First-principles data

We ran r2SCAN+rVV10 on Cs₂SnBrCl₃ (I4mm, #107) and found that its unit cell volume (Z = 2) is 531.0 Å³ and its volume per atom is 37.93 Å³. When MoZn₂Al (P4/mmm, #123) is calculated with HISS+SOC, the conventional cell volume (Z = 1) is 56.82 Å³. When P₂Se₃ (P2₁/m, #11) is calculated with DFT (LDA), the cell volume V is 207.3 Å³ and the number of atoms in the cell is 10. When KAg₂CeI₆ (R3̄, #148) is calculated with r2SCAN+U, the unit cell volume (hexagonal axes, 30 atoms) is 1348 Å³. We ran DFT-r2SCAN on CaZr₅C₃ (P1̄, #2) and found that its conventional cell volume is 1426 Å³, its number of formula units Z is 8 and its volume per atom is 19.81 Å³. When CdTi₂Mo (P4/mmm, #123) is calculated with PET-MAD-S 1.6 (machine-learned potential), the unit cell volume is 68.74 Å³, the number of formula units Z is 1 and the volume per atom is 17.18 Å³. We ran DFT-r2SCAN on GdAg₇NbV₇O₈F₃₂ (P1, #1) and found that its cell volume V is 735.8 Å³ and its number of formula units Z is 1. We ran DFT-r2SCAN on Zr32C31 (Pm-3m) and found that its unit-cell volume (Z = 1) is 837.3 Å³. When V₂O₃ (P1̄, #2) is calculated with r2SCAN+U, the volume of the unit cell (Z = 2) is 103.9 Å³ and the volume per atom is 10.39 Å³. When Fe₃O₄ (R3̄m, #166) is calculated with DFT-r2SCAN, the unit cell volume (hexagonal axes, Z = 6) is 438.5 Å³. We ran DFT-r2SCAN on Ti₃PtSi₄ (Pm, #6) and found that its cell volume is 118.1 Å³ and its number of atoms in the cell is 8. When CaTa₂O₆ (Pbcn, #60) is calculated with DFT-r2SCAN, the conventional cell volume is 454.3 Å³ and the number of atoms in the cell is 36. We ran DFT-r2SCAN on LiScNiSn (F4̄3m, #216) and found that its conventional cell volume (Z = 4) is 248.6 Å³. When CuAl2Cr3Se8 (R3m) is calculated with DFT-r2SCAN, the cell volume V (hexagonal axes, Z = 3) is 867.3 Å³ and the volume per atom is 20.65 Å³. When Ag₂GaAlTe₄ (I4̄, #82) is calculated with r2SCAN+rVV10, the unit cell volume is 483.0 Å³ and the number of atoms in the cell is 16. When BaNiSn₃ (I4mm, #107) is calculated with DFT-PBE, the volume of the conventional unit cell (Z = 2) is 262.1 Å³ and the volume per atom is 26.21 Å³. We ran DFT-PBEsol on CdGaSbS (R3m, #160) and found that its conventional cell volume (hexagonal axes) is 318.8 Å³, its number of atoms in the cell is 12 and its volume per atom is 26.56 Å³. When WMoS₃Se (Pm, #6) is calculated with PET-OMat-S+D3(BJ) (machine-learned potential), the unit cell volume is 217.8 Å³, the number of atoms in the cell is 12 and the volume per atom is 18.15 Å³. We ran DFT-r2SCAN on BaCu₂GaS₄ (I4̄2m, #121) and found that its cell volume (16 atoms) is 337.5 Å³. When ScGaAlN₃ (P3m1, #156) is calculated with DFT-r2SCAN, the conventional cell volume is 72.31 Å³ and the number of formula units Z is 1. We ran DFT-PBEsol on W4Mn3 (R-3m) and found that its unit cell volume (hexagonal axes, Z = 3) is 289.4 Å³ and its volume per atom is 13.78 Å³. When Ca₃GeO₅ (P6₃mc, #186) is calculated with DFT-r2SCAN, the volume of the unit cell is 257.4 Å³ and the number of formula units Z is 2. We ran r2SCAN+rVV10 on orthorhombic GeS and found that its unit-cell volume is 168.5 Å³ and its number of formula units Z is 4. We ran DFT-r2SCAN on Li₅NbO₅ (C2/m, #12) and found that its conventional cell volume (22 atoms) is 213.0 Å³ and its volume per atom is 9.680 Å³.